Computed values

- tetragonal RuV [P4/nmm, #129]: PET-OMAD-S (machine-learned potential) unit cell volume (4 atoms) 52.51 Å³
- tetragonal Os2Ru2CaB4 [P-4m2, #115]: DFT (PBE) volume of the conventional unit cell 213.3 Å³, number of formula units Z 2, volume per atom 11.85 Å³
- RuSnPb [Ima2]: r2SCAN meta-GGA volume of the conventional unit cell 248.2 Å³, number of atoms in the cell 12
- orthorhombic Gd2NaSe3 [Immm, #71]: r2SCAN meta-GGA unit cell volume (Z = 2) 301.4 Å³
- monoclinic MoWSi4 [P2, #3]: DFT (PBEsol) cell volume V 239.1 Å³, number of formula units Z 3, volume per atom 13.28 Å³
- CsAu2Cl2I [P21/m]: MACE-MPA-0 (machine-learned potential) unit cell volume (12 atoms) 400.8 Å³
- Ga2PAs [P3m1]: DFT (PBEsol) unit-cell volume 85.31 Å³, number of atoms in the cell 4
- orthorhombic Al3GaInP5 [Imm2, #44]: PET-OMat-S (machine-learned potential) conventional cell volume 437.7 Å³, number of formula units Z 2
- orthorhombic CaSr2Br6 [Pnnm, #58]: r²SCAN+rVV10 unit cell volume 636.8 Å³, number of formula units Z 2
- orthorhombic AlAuSe2 [Ibam, #72]: r2SCAN meta-GGA volume of the conventional unit cell 407.2 Å³, number of formula units Z 4
- trigonal Mg11PbTe12 [P3m1, #156]: r2SCAN meta-GGA volume of the unit cell (Z = 1) 835.0 Å³
- hexagonal Hf2GeN [P63/mmc, #194]: r2SCAN meta-GGA volume of the unit cell (Z = 2) 121.4 Å³
- monoclinic InKRb2Cl4 [P2/m, #10]: r²SCAN+rVV10 unit cell volume 264.1 Å³, number of formula units Z 1
- tetragonal Cu2KBN2 [I4/mmm, #139]: r2SCAN meta-GGA volume of the conventional unit cell 144.3 Å³, number of formula units Z 2
- CdInAsTe [R3m]: r2SCAN meta-GGA volume of the conventional unit cell (hexagonal axes, Z = 3) 379.6 Å³
- BiSbTe2Br2 [Pm]: rVV10 unit cell volume 208.7 Å³, number of atoms in the cell 6
- orthorhombic Fe3Os9B5 [Amm2, #38]: DFT (PBE) volume of the conventional unit cell 397.5 Å³, number of formula units Z 2, volume per atom 11.69 Å³
- orthorhombic NpCoCsSe3 [Cmcm, #63]: r²SCAN+rVV10 volume of the unit cell 698.2 Å³, number of atoms in the cell 24
- MgBe2N2 [I4/mmm]: r²SCAN+rVV10 conventional cell volume (Z = 2) 106.4 Å³, volume per atom 10.64 Å³
- CuPbAs [P4/nmm]: r2SCAN meta-GGA cell volume (6 atoms) 127.9 Å³
- monoclinic Fe2MnO5 [Cc, #9]: r²SCAN+U unit cell volume 322.6 Å³, number of formula units Z 4
- YGa3N4 [I-42m]: r2SCAN meta-GGA volume of the conventional unit cell (Z = 2) 205.8 Å³
- monoclinic Lu2Si2O7 [C2/m, #12]: MACE-MPA-0 (machine-learned potential) unit cell volume (22 atoms) 280.1 Å³, volume per atom 12.73 Å³
- orthorhombic Mo9TiTa2 [Immm, #71]: r2SCAN meta-GGA unit-cell volume 382.9 Å³, number of formula units Z 2
- orthorhombic Na2O [Pnma, #62]: optB88-vdW cell volume V (12 atoms) 160.8 Å³
- TaAl [P21/m]: r²SCAN+rVV10+SOC conventional cell volume 65.80 Å³, number of formula units Z 2
- hexagonal PbRuLa3 [P63/mmc, #194]: r2SCAN meta-GGA unit cell volume 301.7 Å³, number of atoms in the cell 10
- cubic Os2TlO6 [Fd-3m, #227]: DFT (PBE) unit cell volume 1057 Å³, number of atoms in the cell 72, volume per atom 14.68 Å³
- hexagonal TiWS2Se2 [P-6m2, #187]: GFN1-xTB (tight binding) volume of the conventional unit cell (Z = 1) 105.8 Å³, volume per atom 17.64 Å³
- trigonal Cu2Ni2Co [P-3m1, #164]: r2SCAN meta-GGA unit-cell volume 54.63 Å³, number of atoms in the cell 5
- orthorhombic MnRb2Te2 [Ibam, #72]: DFT (PBE) cell volume V (Z = 4) 820.5 Å³
- trigonal Ag2SrTe2 [P-3m1, #164]: r2SCAN meta-GGA unit-cell volume 147.4 Å³, number of formula units Z 1